DFT results

InAsTe (Pnma, #62), neutral vacant In site, indium-rich environment by r²SCAN+rVV10 -> defect formation enthalpy ΔH_f 2.0 eV
CaLa2SnO6 (R-3), Nb substituting for Sn, 1 in 4 by AM05 -> net spin magnetic moment per cell 1 μ_B, max. atomic spin moment m_s 0.537 μ_B